crystal; symmetry; system; theory; ΔH_f (E_F = E_VBM + E_g/2) [eV]
indium sulfide In2S3; I41/amd; H_i, in the growth environment that most promotes this defect; r2SCAN with HSE06 band edges; 0.29
Hg2GeSiAs4; I-4; V_Hg, growth environment most conducive to this defect, lattice site 2c (0, 0.5, 0.25); r2SCAN+rVV10 with HSE06 band edges; 0.95